DFT results

According to a learned potential, quasi-harmonic to first order, on a structure that the potential relaxed and DFT didn't, Pt5HgP (space group P4/mmm) has an α<sub>c</sub> (300 K, MLIP) of 9.9 ×10⁻⁶ K⁻¹.